First-principles data

According to optB88-vdW, S4Te2Zr3 in P3m1 has a density of states N(E) averaged over approximately EF ± 0.2 eV of 0.256 states/eV per atom. At the mBEEF level, Ge2Mo3SiTi3 in P-62m (uniaxial strain ∥ [0001]: -2%) shows a density of states N(E) averaged over approximately EF ± 0.2 eV of 0.692 states/eV per atom, an energy difference ΔE with respect to the unstrained lattice of 4.792 meV atom⁻¹ and an axial stress under uniaxial loading (tensile positive) of -5.293 GPa. At the HSE06 hybrid DFT level, BiErZr in P4/nmm (1.5 GPa) (remark: doubtful) shows a density of states N(E) averaged over approximately EF ± 0.2 eV of 1.206 states/eV per atom. At the HSE06 hybrid DFT level, NiSi2Zr (001) in Cmcm (film 13.4 angstroms in thickness) shows a density of states N(E) averaged over approximately EF ± 0.2 eV of 0.220 states/eV per atom. According to DFT-LDA, NiSi in Pmmn (+3.6% shear strain between [010] and [100]) has a density of states N(E) averaged over approximately EF ± 0.2 eV of 0.275 states/eV per atom, an average Fermi velocity of 5.877 10⁵ m/s, an energy difference ΔE with respect to the unstrained lattice of 6.712 meV atom⁻¹ and a shearing stress of 5.353 GPa. According to r2SCAN meta-GGA, Ir3Mg in Imm2 has a density of states N(E) averaged over approximately EF ± 0.2 eV of 0.445 states/eV per atom and an average Fermi velocity of 5.830 10⁵ m/s. At the r2SCAN meta-GGA level, Fe2Rh in Fd-3m shows a density of states N(E) averaged over approximately EF ± 0.2 eV of 1.038 states/eV per atom, a spin polarization near EF of -75.12 % and a largest on-site spin moment of 2.871 μ_B. According to vdW-DF-C09, Ca2Mg3Pd2 in C2/m (ε_biax = +2% in the (001) plane, all other strains zero) has a density of states N(E) averaged over approximately EF ± 0.2 eV of 0.508 states/eV per atom.